Ag₅TeO₅ (space group C2/m, No. 12) by DFT (r2SCAN) → energy of formation -0.44 eV/atom
CdZn₄S₂Te₃ (space group Cm, No. 8) by DFT-LDA (remark: doubtful: it includes the strain energy of another functional's geometry) → energy of formation -0.53 eV/atom
Ni₆Zn (space group R3̄, No. 148) by DFT (r2SCAN) → energy of formation -0.05 eV/atom
Nb3Mo3Al2 (space group Pmm2) by TM (remark: doubtful: it includes the strain energy of another functional's geometry) → energy of formation -0.23 eV/atom